First-principles data

Within HSE06 hybrid DFT, a Sm dopant on a Ca site in monoclinic Ca$_4$Nb$_2$O$_9$ (space group P2$_1$/c, #14) (Wyckoff 4e, x = 0.29, y = 0.5, z = 0.77) (remark: further charges may be stable; 4f levels left out) is found to have a (+1/0) CTL above the VBM of 4.54 eV and a (+1/0) CTL below the CBM of 0.40 eV.
Within r2SCAN with HSE06 band edges, a Mg antisite on the La site in double perovskite lanthanum magnesium titanate (remark: further charges may be stable) is found to have a (+1/−1) CTL above the VBM of 0.90 eV and a (+1/−1) CTL below the CBM of 4.04 eV.
Interstitial H in InGa3N4 (space group P-43m) was studied in r2SCAN with HSE06 band edges, where its (+1/0) CTL above the VBM equals 2.13 eV and its (+1/0) CTL below the CBM equals 0.02 eV.
A Fe dopant on a Cd site in rhombohedral Cd$_5$SeS$_4$ (space group R3m, #160) (site at 0 0 0, multiplicity 3, Wyckoff letter a) was studied in r2SCAN+rVV10 with HSE06 band edges, where its (+1/0) CTL above the VBM equals 0.91 eV and its (+1/0) CTL below the CBM equals 0.81 eV.
Interstitial H in BiSb7Te12 (space group C2/m) was studied in r2SCAN+rVV10 with HSE06 band edges, where its (+1/−1) CTL above the VBM equals 0.34 eV and its (+1/−1) CTL below the CBM equals 0.14 eV.
A Li dopant on a Zn site in monoclinic AgZnGaTe$_3$ (space group Cm, #8) was studied in r2SCAN+rVV10 with HSE06 band edges, where its (0/−1) CTL above the VBM equals 0.03 eV and its (0/−1) CTL below the CBM equals 0.94 eV.
Within DD-RSH-CAM, a Se vacancy defect in zincblende cadmium selenide (space group F-43m, #216) is found to have a (+2/0) CTL above the VBM of 1.60 eV and a (+2/0) CTL below the CBM of 0.42 eV.
Within HSE06 hybrid DFT, an O dopant on a P site in monoclinic SrCa$_4$P$_8$ (space group C2/m, #12) (8j, frac. coords. 0.22 0.35 0.73) is found to have a (+1/−1) CTL above the VBM of 1.28 eV and a (+1/−1) CTL below the CBM of 0.59 eV.
H at an interstitial site in celestite (strontium sulfate) was studied in r2SCAN with HSE06 band edges, where its (+1/−1) CTL above the VBM equals 4.23 eV and its (+1/−1) CTL below the CBM equals 3.87 eV.
A Fe dopant on a Sn site in orthorhombic In$_2$SnO$_5$ (space group Cmcm, #63) was studied in r2SCAN with HSE06 band edges (remark: further charges may be stable), where its (+1/0) CTL above the VBM equals 1.16 eV, its (+1/0) CTL below the CBM equals 1.76 eV and its (0/−1) CTL above the VBM equals 2.16 eV.
An O vacancy defect in orthorhombic SrB$_2$O$_4$ (strontium metaborate) (space group Pbcn, #60) (Wyckoff 8d, x = 0.09, y = 0.24, z = 0.59) was studied in r2SCAN with HSE06 band edges, where its (+2/0) CTL above the VBM equals 3.54 eV, its (+2/0) CTL below the CBM equals 3.29 eV, its (0/−1) CTL above the VBM equals 6.57 eV and its (0/−1) CTL below the CBM equals 0.26 eV.
A Cl dopant on an O site in orthorhombic Zr$_3$O$_3$N$_2$ (space group Cmcm, #63) (on the 8f position with (x, y, z) = (0, 0.04, 0.12)) was studied in HSE06 hybrid DFT, where its (+1/0) CTL above the VBM equals 3.57 eV, its (+1/0) CTL below the CBM equals 0.51 eV, its (0/−1) CTL above the VBM equals 3.78 eV and its (0/−1) CTL below the CBM equals 0.30 eV.
Within HSE06 hybrid DFT, a Ta antisite on the Li site in β-lithium orthotantalate (on the 8f position with (x, y, z) = (0.04, 0.1, 0.13)) is found to have a (0/−1) CTL above the VBM of 5.13 eV, a (0/−1) CTL below the CBM of 1.08 eV, a (−1/−3) CTL above the VBM of 5.57 eV, a (−1/−3) CTL below the CBM of 0.64 eV, a (−3/−4) CTL above the VBM of 6.01 eV and a (−3/−4) CTL below the CBM of 0.20 eV.
Sr vacancy in SrAl2S4 (space group Fddd) (site 8b at 0.12 0.12 0.62) was studied in r2SCAN with HSE06 band edges (remark: further charges may be stable), where its (−1/−2) CTL above the VBM equals 1.39 eV and its (−1/−2) CTL below the CBM equals 3.43 eV.
Within HSE06 hybrid DFT, a Ga self-interstitial in cubic K$_2$LiGaF$_6$ (space group Fm-3m, #225) is found to have a (+3/+1) CTL above the VBM of 5.71 eV, a (+3/+1) CTL below the CBM of 3.32 eV, a (+1/0) CTL above the VBM of 6.80 eV, a (+1/0) CTL below the CBM of 2.23 eV, a (0/−1) CTL above the VBM of 6.99 eV and a (0/−1) CTL below the CBM of 2.04 eV.
Hf on Li's site in ferroelectric LiNbO3 (space group R3c) was studied in HSE06 hybrid DFT, where its (+3/+2) CTL above the VBM equals 4.15 eV and its (+3/+2) CTL below the CBM equals 0.97 eV.